Calculated properties

compound	space group	functional	magnetic moment [μB per formula unit]
orthorhombic Co-Fe compound CoFe	Imma	DFT (LDA)	4.28